Calculated properties

[DFT-r2SCAN] Fe4Al13 in C2/m: states at the Fermi level = 0.27 per eV per atom